Crystal & Space group & Functional & Remark & Result \\
\hline
Ga$_{2}$InN$_{3}$ & I$\bar{4}$m2 & DFT-LDA & - & conventional cell volume (12 atoms) 150.9 Å³ \\
Au$_{4}$Ga & I$\bar{4}$2m & GGA-PBEsol & - & conventional cell volume (Z = 2) 182.5 Å³ \\
Ir$_{2}$Sb$_{2}$TaY & I$\bar{4}$2d & r2SCAN meta-GGA & - & conventional cell volume (24 atoms) 513.6 Å³ \\
Cu$_{8}$Li & I4/mmm & GGA-PBEsol & - & conventional cell volume (18 atoms) 204.2 Å³; volume per atom 11.34 Å³ \\
Ba$_{2}$Pb & Pnma & r²SCAN+rVV10 & - & conventional cell volume (12 atoms) 528.3 Å³ \\
Ir$_{2}$NiPt & P4/mmm & GGA-PBEsol & - & conventional cell volume 53.59 Å³; number of formula units Z 1; volume per atom 13.40 Å³ \\
Pb$_{4}$Se$_{2}$Sn$_{3}$Te$_{5}$ & R3m & PET-OMat-S (machine-learned potential) & - & conventional cell volume (hexagonal axes) 1380 Å³; number of formula units Z 3 \\
EuIn$_{2}$S$_{2}$Se$_{2}$ & Cccm & r²SCAN+rVV10 & - & conventional cell volume (28 atoms) 742.0 Å³ \\
K$_{3}$S$_{3}$Sb & P2$_{1}$3 & r²SCAN+rVV10 & - & conventional cell volume 826.8 Å³; number of atoms in the cell 28 \\
CsMnOSe & P4/nmm & GGA-PBEsol & not the ground state & conventional cell volume 191.8 Å³; number of atoms in the cell 8; volume per atom 23.97 Å³ \\
Al$_{4}$CuIr$_{5}$ & P4/mmm & r²SCAN-L & - & conventional cell volume (Z = 1) 134.8 Å³ \\
Heusler Co$_{2}$MnTi & - & DFT-LDA & - & conventional cell volume (16 atoms) 183.1 Å³ \\
RaTe & Fm$\bar{3}$m & r2SCAN meta-GGA & - & conventional cell volume (Z = 4) 383.4 Å³ \\
ordered Mg$_{0.75}$Zn$_{0.25}$Se$_{0.25}$S$_{0.5}$Te$_{0.25}$ & Pmm2 & GGA-PBEsol & - & conventional cell volume 198.5 Å³; number of atoms in the cell 8 \\
CuInZn & F$\bar{4}$3m & SG4 & - & conventional cell volume 212.8 Å³; number of formula units Z 4 \\
rock-salt CrN & Fm-3m & r2SCAN meta-GGA & not the ground state & conventional cell volume 73.21 Å³; number of formula units Z 4 \\